DFT results

1. Ca3In2O6 (space group Pbam): r2SCAN shear modulus 62 GPa, Young's modulus 160 GPa
2. trigonal LaAgCdSb₂ (space group #156), strained +4.5% in shear between [11-20] and [1-100]: SCAN calculated smallest direct gap 0.468 eV